| compound | symmetry | functional | result |
|---|---|---|---|
| Zr8Cu3Zn | P4/mmm | DFT (r2SCAN) | Zr 4d partial density of states at the Fermi level per eV per Zr atom 0.71; Cu 3d partial density of states at the Fermi level per eV per Cu atom 0.092; Zn 3d partial density of states at the Fermi level per eV per Zn atom 0.014 |
| rhodium platinum antimonide (RhPtSb) | F-43m, No. 216 | DFT (r2SCAN) | Rh 4d partial density of states at the Fermi level per eV per Rh atom 1.18; Pt 5d partial density of states at the Fermi level per eV per Pt atom 0.53; Sb 5s partial density of states at the Fermi level per eV per Sb atom 0.041; Sb 5p partial density of states at the Fermi level per eV per Sb atom 0.47 |